First-principles data

w-BN was studied in PET-OMat-S (machine-learned potential), where its volume of the conventional unit cell equals 23.85 Å³ and its number of atoms in the cell equals 4.
Th2CBiN (Cmme) was studied in r2SCAN, where its volume of the conventional unit cell equals 477.8 Å³, its number of atoms in the cell equals 20 and its volume per atom equals 23.89 Å³.